Calculated properties

SevenNet-0 (machine-learned potential) predicts that TaLi2O3 (No. 12) has a conventional cell volume (Z = 4) of 235.5 Å³.